First-principles data

Within RPBE, GdPt (Pnma) is found to have a net moment of 7.15 μB/formula unit.
Li2Ir (P-3m1) was studied in DFT (r2SCAN), where its magnetic moment equals 0.00 μB/formula unit.
Within DFT (r2SCAN), KPtTl (Pnma) is found to have a total magnetic moment per formula unit of 0.00 μB.
Within HSEsol, Ca3MnC4 (C2/m) (remark: another spin order may be lower) is found to have a magnetic moment per formula unit of 2.65 μB.
TcAs (Pnma) was studied in DFT (r2SCAN), where its magnetic moment equals 0.00 μB/formula unit.
CrVAsO6 (P42nm) was studied in DFT (r2SCAN), where its magnetic moment per formula unit equals 0.00 μB.
Ca4Sn3Te7 (I4/mmm) was studied in r2SCAN+rVV10, where its net magnetic moment equals 0.00 μB per formula unit.
lithium aluminum hydride (Cmmm) was studied in DFT (r2SCAN), where its total spin moment per formula unit equals 0.00 μB.
Within DFT (r2SCAN), ZnAl3GeN5 (Cm) is found to have a total magnetic moment of 0.00 μB/formula unit.
RbSc2PS2 (P-3m1) was studied in r2SCAN+rVV10, where its net moment equals 0.00 μB/formula unit.
Within HSE12s, ZrMn6GaPb5 (P-6m2) (remark: not the ground state) is found to have a total magnetic moment of 24.77 μB per formula unit.
NaCuVS3 (Pnma) was studied in DFT (r2SCAN) (remark: the magnetic order is undecided), where its net magnetisation per formula unit equals 1.00 μ_B.
LiGd2AsS2 (Immm) was studied in DFT (r2SCAN), where its total magnetic moment equals 0.00 μB/formula unit.
Within DFT (r2SCAN), Zr5AlSn3 (P63/mcm) is found to have a total spin moment of 0.00 μB/formula unit.
Within optB86b-vdW, L12 ScRh3 is found to have a total magnetic moment of 0.00 μB/formula unit.
Within r2SCAN+rVV10, Li5TiP3 (Imm2) is found to have a total spin moment per formula unit of 0.00 μB.
Y2Si7O2 (R-3m) was studied in DFT (PBEsol), where its total spin moment equals 0.00 μB per formula unit.
Within DFT (r2SCAN), BaZn2S3 (Pmmm) is found to have a magnetic moment of 0.00 μB per formula unit.
MnRh2Pd6 (C2/m) was studied in mBEEF (remark: not the ground state), where its magnetic moment equals 4.55 μB/formula unit.
Within r2SCAN+U+rVV10, Cu2TaO4Cl (P-1) is found to have a total magnetic moment per formula unit of 0.00 μB.
Within DFT (LDA), strontium diazenide (I4/mmm) is found to have a total spin moment per formula unit of 0.00 μB.
HfPtSi (F-43m) was studied in DFT (PBE), where its magnetic moment per formula unit equals 0.00 μB.
Within r2SCAN+rVV10, RbK2AgAl4O8 (P212121) is found to have a magnetic moment per formula unit of 0.00 μB.
Within DFT (PBEsol), GdNiSi (P4/nmm) (remark: another spin order may be lower) is found to have a total moment μ_tot of 7.48 μB per formula unit.